We ran HSE06 hybrid DFT on Rb₃Tm₃ThTe₈ (R3̄m) (remark: 4f levels left out) and found that its theoretical direct gap Eg^dir is 1.91 eV, its theoretical band gap with SOC is 1.62 eV and its theoretical minimum direct band gap with spin-orbit coupling is 1.62 eV.
When phosphorus on the oxygen site (PO) (3-fold site) in La₂PbSnO₆ (R3) (on 1 of 24 sublattice sites) is calculated with SevenNet-l3i5+D3(BJ) (machine-learned potential), the energy of substitution is 3.94 eV.
We ran HSE06 hybrid DFT on AlCl₃ (aluminium trichloride) (C2/m) and found that its theoretical direct gap Eg^dir is 7.01 eV.
When the (010) facet of Ca₂ZrO₄ (Pbam) (film thickness 9.8 Å) is calculated with WC, the surface ionization potential is 4.72 eV.
We ran rev-vdW-DF2 on CuNb₂Br₂F₁₂ (P1̄) (remark: the magnetic order is undecided) and found that its maximum local moment m_max is 0.66 Bohr magnetons, its net magnetization is 0.03 T and its ferromagnetic stabilization energy relative to the lowest competing magnetic order is 0.0 meV per magnetic atom.
When Ti3Ni2Rh2 (C2/m) is calculated with r2SCAN meta-GGA, the ΔHf is -0.58 eV atom⁻¹.
We ran r2SCAN meta-GGA on Sc₂Mn₄Si₅ (Ibam) and found that its shortest Si–Si distance is 2.39 Å, its first-neighbor distance r(Mn–Si) is 2.42 Å and its first-neighbor distance r(Sc–Si) is 2.64 Å.
We ran HSE06 hybrid DFT on CaTlSCl (R3m) and found that its theoretical energy band gap is 3.27 eV.